Computed values

crystal; space group; case; functional; result
AgSn2GeAs4; I-42m; neutral Ge-on-Sn antisite, 32-atom cell; DFT (r2SCAN); "average nearest-neighbor outward relaxation at the defect site -0.164 Å; maximum host-atom displacement 0.165 Å"
AgAuSe; P2₁; -; r2SCAN+rVV10; "R(450 nm) 38 %; R(550 nm) 35 %; R(633 nm) 35 %; R(650 nm) 35 %"
KCaAs; P4/nmm; -; r2SCAN+rVV10 shifted to the HSE06 gap; "refractive index perpendicular to the c axis at 589 nm 2.71; refractive index for 589 nm light polarised parallel to the c-axis 2.65"
Ca₂Nb₂O₇; P1̄; -; DFT (r2SCAN); "stiffness coefficient c24 -6.4 GPa; stiffness coefficient c25 -7.1 GPa; stiffness coefficient c26 7.6 GPa; stiffness coefficient c34 10.0 GPa; stiffness coefficient c35 -4.4 GPa; stiffness coefficient c36 -0.7 GPa"